Simulation summary

amorphous germanium-silicon-selenium (29 at.% Ge, 35 at.% Si and 36 at.% Se) by r2SCAN+rVV10 (remark: a learned potential made the glass) => ρ 3.98 g cm⁻³
RhLa$_2$S [Cmcm] by r2SCAN+rVV10 => ρλ figure of merit along the worst transport axis 106 ×10⁻¹⁶ Ω m²